Calculated properties

Q: What does DFT (r2SCAN) give for BaPdAl [P213]?
A: The density of states at the Fermi level is 0.64 per eV per atom.